Calculated properties

At the r²SCAN level, Cu solute in Pt at 500 K shows a free energy of solute segregation to grain boundaries of 0.078 eV, a solute segregation energy at the strongest trapping site of -0.037 eV and a solute relaxation volume of -3.268 Å3.
At the r²SCAN level, K in Al at 550 K shows a free energy of solute segregation to grain boundaries of -1.79 eV, a solute segregation energy at the strongest trapping site of -2.53 eV and a solute relaxation volume of 22.2 Å3.